DFT results

According to PBEsol, Si2GeO6 (C222) (remark: doubtful) has a unit-cell volume (Z = 2) of 262.2 Å³.
According to PET-OMat-S (machine-learned potential), Cd2SSe (R-3m) has a unit-cell volume (hexagonal axes) of 267.2 Å³ and a number of formula units Z of 3.
At the PBE+D3(BJ) level, monoclinic Sn2HfS2Se4 (Cm) shows a unit-cell volume of 439.2 Å³ and a number of formula units Z of 2.
At the GFN1-xTB (tight binding) level, cubic Al4As3P (Pm-3m) shows a unit-cell volume of 132.6 Å³, a number of formula units Z of 1 and a volume per atom of 16.58 Å³.
According to LDA, AgIn4 (P-6m2) has a unit-cell volume (Z = 2) of 228.3 Å³.
According to PBEsol, B2 AuMg has a unit-cell volume of 34.48 Å³ and a number of formula units Z of 1.
According to r2SCAN, LuGaF6 (Fm-3m) has a unit-cell volume of 516.8 Å³ and a number of atoms in the cell of 32.
At the r2SCAN level, LiInC (F-43m) shows a unit-cell volume of 155.3 Å³, a number of formula units Z of 4 and a volume per atom of 12.94 Å³.